Within MACE-MPA-0 (machine-learned potential), AlB$_{2}$N$_{3}$ (P6$_{3}$mc) is found to have a unit cell volume (Z = 2) of 90.01 Å³.

Within vdW-DF-cx, TiPd$_{3}$Si$_{3}$Ge (Pm) is found to have a unit cell volume of 122.1 Å³, a number of formula units Z of 1 and a volume per atom of 15.26 Å³.